When ZnBeSe2 [No. 156] is calculated with r²SCAN, the nearest neighbours (Be–Se) is 2.23 Å and the nearest neighbours (Zn–Se) is 2.40 Å.
We ran r2SCAN+rVV10 on K3MoS3 [No. 12] and found that its nearest neighbours (Mo–Mo) is 2.26 Å, its nearest neighbours (Mo–S) is 2.30 Å and its nearest neighbours (K–S) is 3.06 Å.
We ran r²SCAN on Sc3Cu8Zn [No. 160] and found that its absorption of a small sphere in water (400 to 700 nm) is 19 μm²/μm³ and its absorption of a small sphere in water (700 to 1350 nm) is 5.5 μm²/μm³.
When Sr2Si2Se5 [No. 14] is calculated with r2SCAN+rVV10, the bulk over shear modulus is 1.69, the longitudinal sound speed is 3.87 km/s, the transverse sound speed is 2.22 km/s, the mean sound speed is 2.47 km/s, the Debye temperature is 249 K and the minimum lattice thermal conductivity is 0.53 W/(m K).
We ran DFT-LDA on ZrAsSe [No. 71] and found that its lowest optical phonon at the zone centre (negative if imaginary) is 109.1 cm⁻¹.
When 1L-GeS supported on Al(110) is calculated with r2SCAN+rVV10 (remark: the sheet didn't stay whole), the unrelaxed work of separation is 1.68 J/m², the spacing is 2.25 Å, the work function of the contact is 4.13 eV and the change of vacuum level on adding the sheet is 0.0458 eV.
We ran r²SCAN on NiCu4Au5 [P4/mmm] and found that its absorption of a small sphere in water (400 to 700 nm) is 26 μm²/μm³ and its absorption of a small sphere in water (700 to 1350 nm) is 2.9 μm²/μm³.
When Zn2InN [No. 166] is calculated with HSE, the volume is 15.4 Å³ per atom.